Computed values

Mo2O3 [Pbcn] | r²SCANh | calculated least direct gap 1.68 eV | density 7.51 g/cm³
beta-GeSe2, selenium on the germanium site (Se_Ge), on the 4e position, fractional coordinates 0.16, 0.5, 0.3 | HSE06 (remark: further charges may be stable) | transition level above valence band (+2/0) 0.69 eV | transition level below conduction band (+2/0) 1.82 eV | transition level above valence band (0/-2) 1.95 eV | transition level below conduction band (0/-2) 0.56 eV
Ca3Al2O6 [I4/mmm], electrons | HSE06 + spin-orbit coupling | highest power factor over relaxation time (with a coefficient of at least 100 microvolt per K, 300 K) 3.7 ×10¹⁰ W/(m K² s)
ScNi7 [Fm-3m] | r2SCAN | net magnetic moment 0.42 μB/atom
SnP2S6 [R3] | r²SCAN+rVV10 and r²SCAN | mean longitudinal polar phonon 30 meV
NbS2 [R-3m], +2.4% biaxial strain in the (0001) plane | HSE12s | calculated band gap 0.00 eV; vs experiment: unstrained NbS2 (2H, P63/mmc): band gap 0 eV (a metal, no gap)
Pd3In2Sb [Cmcm] | r2SCAN | absorption of a small sphere in water (400 to 700 nm) 19 μm²/μm³ | absorption of a small sphere in water (700 to 1350 nm) 5.5 μm²/μm³
Cr2Ni5Ru [Immm] | r2SCAN | site moments (Ru) 1.27 μB
Rb2InBiI6 [R-3], (11-20) in-plane biaxial strain of -1.2% | PBEsol (remark: doubtful) | static dielectric constant 19.1
HfPtGa [P-62m] | r2SCAN (remark: metallic, and in good metals electrons carry most of the heat) | bulk over shear modulus 2.13 | longitudinal sound speed 4.52 km/s | transverse sound speed 2.43 km/s | mean sound speed 2.71 km/s | Debye temperature 312 K | minimum lattice thermal conductivity 0.78 W/(m K)
ScNiCu2 [I4/mmm] | r2SCAN | bulk modulus 134 GPa
YMnC2 [Amm2], double counting: fixed, bands: r2scan, kelvin: 600 | r²SCAN+DMFT at 600 K with a fixed double counting | magnetic ions' share of the states at the poorer edge of the gap by DMFT, taken as 0 if there is no gap or a wide band sets it 0.00 %